First-principles data

When O3 Pb1 Sn1 (No. 74) is calculated with r2SCAN meta-GGA, the unit-cell volume is 270.2 Å³ and the number of atoms in the cell is 20.
We ran GAM on CrB-type ScSi (No. 63) and found that its unit-cell volume is 133.9 Å³, its number of atoms in the cell is 8 and its volume per atom is 16.74 Å³.